crystal	space group	system	functional	result
Mg2HfZrN4	P2/m	holes	HSE06 + spin-orbit coupling	Seebeck coefficient at 300 K and a carrier concentration of 1e+18 cm⁻³ 563 uV/K; Seebeck coefficient at 300 K and a carrier concentration of 1e+19 cm⁻³ 372 uV/K; Seebeck coefficient at 300 K and a carrier concentration of 1e+20 cm⁻³ 213 uV/K; Seebeck coefficient at 300 K and a carrier concentration of 1e+21 cm⁻³ 76 uV/K
RuGa3	P4_2/mnm	holes in the valence band	HSE06 + spin-orbit coupling	Seebeck coefficient at 300 K and a carrier concentration of 1e+18 cm⁻³ 476 uV/K; Seebeck coefficient at 300 K and a carrier concentration of 1e+19 cm⁻³ 282 uV/K; Seebeck coefficient at 300 K and a carrier concentration of 1e+20 cm⁻³ 116 uV/K; Seebeck coefficient at 300 K and a carrier concentration of 1e+21 cm⁻³ 38 uV/K
Ti3O3N2	Cm	holes in the valence band	HSE06 + spin-orbit coupling	Seebeck coefficient at 300 K and a carrier concentration of 1e+18 cm⁻³ 610 uV/K; Seebeck coefficient at 300 K and a carrier concentration of 1e+19 cm⁻³ 413 uV/K; Seebeck coefficient at 300 K and a carrier concentration of 1e+20 cm⁻³ 232 uV/K; Seebeck coefficient at 300 K and a carrier concentration of 1e+21 cm⁻³ 97 uV/K
PdGeSeS2	C2/m	free carriers (electrons)	r²SCAN + spin-orbit coupling	Seebeck coefficient at 300 K and a carrier concentration of 1e+18 cm⁻³ -479 uV/K; Seebeck coefficient at 300 K and a carrier concentration of 1e+19 cm⁻³ -285 uV/K; Seebeck coefficient at 300 K and a carrier concentration of 1e+20 cm⁻³ -123 uV/K; Seebeck coefficient at 300 K and a carrier concentration of 1e+21 cm⁻³ -49 uV/K
barium yttrium oxide (BaY2O4)	Cmcm	free carriers (electrons)	r²SCAN + spin-orbit coupling	Seebeck coefficient at 300 K and a carrier concentration of 1e+18 cm⁻³ -441 uV/K; Seebeck coefficient at 300 K and a carrier concentration of 1e+19 cm⁻³ -248 uV/K; Seebeck coefficient at 300 K and a carrier concentration of 1e+20 cm⁻³ -89 uV/K
silver(I) selenate (Ag2SeO4)	Fddd	holes in the valence band	HSE06 + spin-orbit coupling	Seebeck coefficient at 300 K and a carrier concentration of 1e+18 cm⁻³ 768 uV/K; Seebeck coefficient at 300 K and a carrier concentration of 1e+19 cm⁻³ 570 uV/K; Seebeck coefficient at 300 K and a carrier concentration of 1e+20 cm⁻³ 372 uV/K; Seebeck coefficient at 300 K and a carrier concentration of 1e+21 cm⁻³ 176 uV/K
CaAu2SnS4	I222	holes in the valence band	r²SCAN + spin-orbit coupling	Seebeck coefficient at 300 K and a carrier concentration of 1e+18 cm⁻³ 463 uV/K; Seebeck coefficient at 300 K and a carrier concentration of 1e+19 cm⁻³ 268 uV/K; Seebeck coefficient at 300 K and a carrier concentration of 1e+20 cm⁻³ 100 uV/K; Seebeck coefficient at 300 K and a carrier concentration of 1e+21 cm⁻³ 28 uV/K
LaCuO2	P6_3/mmc	free carriers (electrons)	r²SCAN + spin-orbit coupling	Seebeck coefficient at 300 K and a carrier concentration of 1e+18 cm⁻³ -612 uV/K; Seebeck coefficient at 300 K and a carrier concentration of 1e+19 cm⁻³ -414 uV/K; Seebeck coefficient at 300 K and a carrier concentration of 1e+20 cm⁻³ -224 uV/K; Seebeck coefficient at 300 K and a carrier concentration of 1e+21 cm⁻³ -82 uV/K